* alpha-CoV2O6 in C2/m: r²SCAN+U rms displacement at 298 K (O, a) 0.096 Å, rms displacement at 298 K (O, b) 0.089 Å, rms displacement at 298 K (O, c) 0.092 Å
* ScK$_{2}$Si$_{4}$O$_{10}$F in I4/m: DFT-r2SCAN rms displacement at 298 K (K, c) 0.116 Å, rms displacement at 298 K (K, perpendicular to c) 0.122 Å, rms displacement at 298 K (Sc, c) 0.065 Å, rms displacement at 298 K (Sc, perpendicular to c) 0.072 Å, rms displacement at 298 K (Si, c) 0.074 Å, rms displacement at 298 K (Si, perpendicular to c) 0.072 Å